Calculated properties

We ran r²SCAN with HSE06 band edges on AuMo on amorphous SiO2 (remark: a learned potential made the glass; doubtful) and found that its p-type Schottky barrier is 4.98 eV.